DFT results

CuCl$_{2}$ (Cc, #9) by r²SCAN+rVV10 → volume of the unit cell (12 atoms) 243.4 Å³
LaY$_{2}$LuO$_{6}$ (Pm, #6) by MACE-MPA-0+D3(BJ) (machine-learned potential) → volume of the unit cell 139.8 Å³, number of formula units Z 1